DFT results

r2SCAN+rVV10 gives C₁₀H₁₀F₂O₄S₂ (space group P-1) an enthalpy of formation of -0.43 eV per atom.
r2SCAN+U+rVV10 predicts that Mo9O23F8 (space group Pc) has an enthalpy of formation of -2.07 eV per atom.
r2SCAN gives Ga₂₇As₂₆N (space group F-43m) an enthalpy of formation of -0.43 eV per atom.
TM predicts that the zirconium titanium indium boride ZrTi₂InB (space group P4/mmm) has an enthalpy of formation of -0.43 eV per atom.
r2SCAN+rVV10 predicts that RbAgAuBr6 (space group P1) has an enthalpy of formation of -0.59 eV per atom.
r2SCAN+rVV10 predicts that the Fe-Ir compound Fe₄Ir (space group R-3m) has an enthalpy of formation of -0.13 eV per atom.
r2SCAN predicts that the W-Co-Ir compound W₂CoIr₅ (space group Amm2) has an enthalpy of formation of -0.30 eV per atom.
r2SCAN predicts that TaMoMnGe (space group F-43m) (remark: doubtful: it includes the strain energy of another functional's geometry) has an enthalpy of formation of 0.00 eV per atom.
MACE-MPA-0 (machine-learned potential) gives the cadmium mercury sulfide CdHgS₂ (space group Pmc2₁) an enthalpy of formation of -0.39 eV per atom.
r2SCAN+rVV10 gives the cesium magnesium rhodium chloride CsMgRhCl₆ (space group P312) an enthalpy of formation of -1.68 eV per atom.
r2SCAN gives the Ni-Ru-Pt compound NiRuPt₂ (space group Pmmm) an enthalpy of formation of -0.01 eV per atom.
r2SCAN gives the hafnium arsenide Hf₅As₄ (space group P6₃/mcm) an enthalpy of formation of -0.89 eV per atom.